DFT results

compound & space group & system & theory & remark & result & measured \\
\hline
PdGeTeS$_{2}$ & C2/m, monoclinic & - & r2SCAN+rVV10 & - & elastic constant (C44) 21.2 GPa; elastic constant (C55) 2.5 GPa; elastic constant (C66) 8.4 GPa; elastic constant (C15) 1.6 GPa; elastic constant (C25) 0.4 GPa; elastic constant (C35) -2.3 GPa & - \\
Pd$_{5}$B$_{2}$ & C2/c, monoclinic & (310) slab & r2SCAN & - & surface energy 1.62 J/m² & - \\
Pd$_{3}$AgGa$_{2}$ & P4/mmm, tetragonal & - & r2SCAN & - & nearest neighbours (Pd–Ga) 2.56 Å; nearest neighbours (Pd–Ag) 2.87 Å & - \\
wurtzite GaN & - & (11$\bar{2}$0) slab, terminated by GaN over GaN, from the bulk band edges & r2SCAN & - & surface ionization energy 6.03 eV & GaN (P63mc): surface ionisation energy = 7.5 eV (p-type; sum of electron affinity and band gap) \\
Sr2In3Bi2 & C2/m & (110) surface, 9.5 Å film & PBEsol & - & surface energy 0.44 J/m² & - \\
Sc$_{2}$NbZn & P4/mmm, tetragonal & -1.2% biaxial strain in the (100) plane & PBEsol+DMFT & - & largest lasting moment of a d shell in the paramagnet 0.152 μB; largest instantaneous moment of a d shell 1.800 μB; mass enhancement of the quasiparticles 1.053 & - \\
Bi$_{4}$Te$_{3}$S$_{3}$ & Pmn2$_{1}$, orthorhombic & - & rVV10 & doubtful & hole mass (harmonic mean over directions) 0.579 m_e & - \\
MgCd$_{3}$O$_{4}$ & Pmmm, orthorhombic & - & HSE06 & - & calculated least direct gap 1.42 eV; calculated band gap with spin-orbit coupling 1.27 eV & - \\
CrSe & Cmcm & - & r2SCAN & - & net magnetic moment 2.00 μB per atom & - \\
In3GaSb4 & P-43m & (210) surface, ending in half a plane of InGa over Sb & r2SCAN+rVV10 & - & filled surface states above valence top 0.21 eV; tensile surface stress averaged over directions 0.9 N/m & - \\
Pt$_{5}$AuZn$_{2}$ & Pbam, orthorhombic & - & r2SCAN & - & plasma frequency 4.51 eV; rms Fermi velocity 3.84 ×10⁵ m/s; resistivity times mean free path 10.5 ×10⁻¹⁶ Ω m²; lowest plasma frequency 4.09 eV; highest plasma frequency 4.80 eV; resistivity times mean free path along best axis 9.38 ×10⁻¹⁶ Ω m² & - \\
CaPS$_{3}$ & R$\bar{3}$, rhombohedral & sheet, 1 layer & r2SCAN+D3(BJ) & - & cleavage energy 0.25 J/m² & - \\